First-principles data

We ran r2SCAN on Sr2PtHfO6 [C2/m] and found that its frequency of the strongest IR mode is 599 cm⁻¹, its integrated IR intensity (strongest peak) is 2333 km/mol, its total IR intensity is 10421 km/mol and its highest longitudinal-optic (LO) polar mode frequency is 764 cm⁻¹.
When AgCu2NbSe4 [P-42m] is calculated with r2SCAN+rVV10 and r2SCAN, the frequency of the strongest IR mode is 308 cm⁻¹, the integrated IR intensity (strongest peak) is 163 km/mol, the total IR intensity is 243 km/mol and the highest longitudinal-optic (LO) polar mode frequency is 313 cm⁻¹.
We ran PBEsol+U on GdVO3 [Pnma] and found that its frequency of the strongest IR mode is 429 cm⁻¹, its integrated IR intensity (strongest peak) is 944 km/mol, its total IR intensity is 4673 km/mol and its highest longitudinal-optic (LO) polar mode frequency is 652 cm⁻¹.
When Pt4SeS3 [P-4m2] is calculated with r2SCAN, the frequency of the strongest IR mode is 104 cm⁻¹, the integrated IR intensity (strongest peak) is 97.1 km/mol, the total IR intensity is 221 km/mol and the highest longitudinal-optic (LO) polar mode frequency is 460 cm⁻¹.
We ran r2SCAN+U and HSE06 on MgCrBO4 [Pnma] and found that its frequency of the strongest IR mode is 991 cm⁻¹, its integrated IR intensity (strongest peak) is 1093 km/mol, its total IR intensity is 5384 km/mol and its highest longitudinal-optic (LO) polar mode frequency is 1160 cm⁻¹.
When Sb4O5Cl2 [P21/c] is calculated with r2SCAN+rVV10 and r2SCAN, the frequency of the strongest IR mode is 471 cm⁻¹, the integrated IR intensity (strongest peak) is 1956 km/mol, the total IR intensity is 10095 km/mol and the highest longitudinal-optic (LO) polar mode frequency is 880 cm⁻¹.
We ran r2SCAN on LiBaZr2F11 [I4/m] and found that its frequency of the strongest IR mode is 231 cm⁻¹, its integrated IR intensity (strongest peak) is 914 km/mol, its total IR intensity is 5182 km/mol and its highest longitudinal-optic (LO) polar mode frequency is 619 cm⁻¹.
We ran r2SCAN+rVV10 and r2SCAN on Au3TaTe4 [P-43m] and found that its frequency of the strongest IR mode is 190 cm⁻¹, its integrated IR intensity (strongest peak) is 76.8 km/mol, its total IR intensity is 122 km/mol and its highest longitudinal-optic (LO) polar mode frequency is 191 cm⁻¹.
When La2GeS5 [P21/c] is calculated with r2SCAN, the frequency of the strongest IR mode is 222 cm⁻¹, the integrated IR intensity (strongest peak) is 341 km/mol, the total IR intensity is 3594 km/mol and the highest longitudinal-optic (LO) polar mode frequency is 433 cm⁻¹.
When Lu6IrO12 [R-3] is calculated with r2SCAN and HSE06, the frequency of the strongest IR mode is 352 cm⁻¹, the integrated IR intensity (strongest peak) is 5665 km/mol, the total IR intensity is 19075 km/mol and the highest longitudinal-optic (LO) polar mode frequency is 695 cm⁻¹.
When Nd2Cu2O5 [Pbam] is calculated with r2SCAN and HSE06, the frequency of the strongest IR mode is 338 cm⁻¹, the integrated IR intensity (strongest peak) is 776 km/mol, the total IR intensity is 6217 km/mol and the highest longitudinal-optic (LO) polar mode frequency is 739 cm⁻¹.
We ran r2SCAN on BaSr3Ge2 [Pmc21] and found that its frequency of the strongest IR mode is 72 cm⁻¹, its integrated IR intensity (strongest peak) is 305 km/mol, its total IR intensity is 1720 km/mol and its highest longitudinal-optic (LO) polar mode frequency is 166 cm⁻¹.
When BaMg2(AsO4)2 [R-3] is calculated with r2SCAN, the frequency of the strongest IR mode is 773 cm⁻¹, the integrated IR intensity (strongest peak) is 2120 km/mol, the total IR intensity is 6749 km/mol and the highest longitudinal-optic (LO) polar mode frequency is 914 cm⁻¹.
When K2CdSb(SH)S3 [P-1] is calculated with r2SCAN+rVV10 and r2SCAN, the frequency of the strongest IR mode is 306 cm⁻¹, the integrated IR intensity (strongest peak) is 415 km/mol, the total IR intensity is 1904 km/mol and the highest longitudinal-optic (LO) polar mode frequency is 2617 cm⁻¹.
We ran r2SCAN on Nd2MgSnO6 [P21/c] and found that its frequency of the strongest IR mode is 396 cm⁻¹, its integrated IR intensity (strongest peak) is 986 km/mol, its total IR intensity is 7613 km/mol and its highest longitudinal-optic (LO) polar mode frequency is 655 cm⁻¹.
We ran r2SCAN on BaLa2In2S7 [Pbam] and found that its frequency of the strongest IR mode is 184 cm⁻¹, its integrated IR intensity (strongest peak) is 934 km/mol, its total IR intensity is 5499 km/mol and its highest longitudinal-optic (LO) polar mode frequency is 341 cm⁻¹.
When ZnTeO4 [Pnc2] is calculated with r2SCAN, the frequency of the strongest IR mode is 623 cm⁻¹, the integrated IR intensity (strongest peak) is 694 km/mol, the total IR intensity is 4291 km/mol and the highest longitudinal-optic (LO) polar mode frequency is 794 cm⁻¹.
When CaLaGa3OS6 [P21] is calculated with r2SCAN, the frequency of the strongest IR mode is 419 cm⁻¹, the integrated IR intensity (strongest peak) is 533 km/mol, the total IR intensity is 5414 km/mol and the highest longitudinal-optic (LO) polar mode frequency is 648 cm⁻¹.
When Gd2W2O9 [P-1] is calculated with r2SCAN and HSE06, the frequency of the strongest IR mode is 764 cm⁻¹, the integrated IR intensity (strongest peak) is 1144 km/mol, the total IR intensity is 13573 km/mol and the highest longitudinal-optic (LO) polar mode frequency is 938 cm⁻¹.
When Bi4Ge3O12 [I-43d] is calculated with r2SCAN, the frequency of the strongest IR mode is 727 cm⁻¹, the integrated IR intensity (strongest peak) is 5245 km/mol, the total IR intensity is 16997 km/mol and the highest longitudinal-optic (LO) polar mode frequency is 812 cm⁻¹.
When Tl2Hg2PdCl8 [C2/m] is calculated with r2SCAN+rVV10 and r2SCAN, the frequency of the strongest IR mode is 327 cm⁻¹, the integrated IR intensity (strongest peak) is 324 km/mol, the total IR intensity is 1166 km/mol and the highest longitudinal-optic (LO) polar mode frequency is 347 cm⁻¹.
We ran r2SCAN on Hf7TiO16 [P-1] and found that its frequency of the strongest IR mode is 302 cm⁻¹, its integrated IR intensity (strongest peak) is 3571 km/mol, its total IR intensity is 26748 km/mol and its highest longitudinal-optic (LO) polar mode frequency is 809 cm⁻¹.
When scheelite-type YVO4 [I41/a] is calculated with r2SCAN, the frequency of the strongest IR mode is 749 cm⁻¹, the integrated IR intensity (strongest peak) is 3279 km/mol, the total IR intensity is 6437 km/mol and the highest longitudinal-optic (LO) polar mode frequency is 920 cm⁻¹.
We ran r2SCAN on Ga4B6O15 [R3] and found that its frequency of the strongest IR mode is 1231 cm⁻¹, its integrated IR intensity (strongest peak) is 4193 km/mol, its total IR intensity is 22224 km/mol and its highest longitudinal-optic (LO) polar mode frequency is 1462 cm⁻¹.